r²SCAN+rVV10 predicts that a-SiN:H (50 at.% Si, 17 at.% N and 33 at.% H, mass density 1.855 g cm⁻³) (remark: a learned potential made the glass) has a vibrational entropy S_vib at 300 K of 1.64 k_B per atom and a zero-point energy (ZPE) of 129 meV atom⁻¹.
r2SCAN predicts that amorphous Co55B22Hf18Sc5 (remark: a learned potential made the glass) has a vibrational entropy S_vib at 300 K of 3.27 k_B per atom and a zero-point energy (ZPE) of 47.4 meV atom⁻¹.
r²SCAN+rVV10 predicts that amorphous Ge34S36Te30 (remark: a learned potential made the glass) has a vibrational entropy S_vib at 300 K of 4.55 k_B per atom and a zero-point energy (ZPE) of 32.1 meV atom⁻¹.
r²SCAN+rVV10 predicts that a-GeSiTe (atomic ratio Ge:Si:Te = 26:23:51) (remark: a learned potential made the glass) has a vibrational entropy S_vib at 300 K of 4.90 k_B per atom and a zero-point energy (ZPE) of 29.2 meV atom⁻¹.
r²SCAN+rVV10 predicts that a-GeSbTeSe (atomic ratio Ge:Sb:Te:Se = 28:27:39:6) (remark: a learned potential made the glass) has a vibrational entropy S_vib at 300 K of 5.59 k_B per atom and a zero-point energy (ZPE) of 20.2 meV atom⁻¹.
r²SCAN+rVV10 predicts that a-GeTeS (atomic ratio Ge:Te:S = 19:42:39) (remark: a learned potential made the glass; the alloy has partly unmixed) has a vibrational entropy S_vib at 300 K of 4.80 k_B per atom and a zero-point energy (ZPE) of 31.2 meV atom⁻¹.
r2SCAN gives FeCoNb metallic glass (atomic ratio Fe:Co:Nb = 53:36:11) (remark: a learned potential made the glass; some cells are partly ordered) a vibrational entropy S_vib at 300 K of 3.61 k_B per atom and a zero-point energy (ZPE) of 35.9 meV atom⁻¹.
r2SCAN gives FeWTa metallic glass (atomic ratio Fe:W:Ta = 79:13:8) (remark: a learned potential made the glass) a vibrational entropy S_vib at 300 K of 3.74 k_B per atom and a zero-point energy (ZPE) of 34.8 meV atom⁻¹.